compound	space group	method	hyperbolic window width [eV]	mean interband ε″ (800–2500 nm)
Bi3AuPd4Sr2	P-4m2	r²SCAN+rVV10	0.00	26
Cu6Ni6Sc	Immm	r2SCAN	0.00	46
BaMgZnGa	R3m	r2SCAN	0.00	31
Ni7Sb3	C2/m	r2SCAN	0.00	49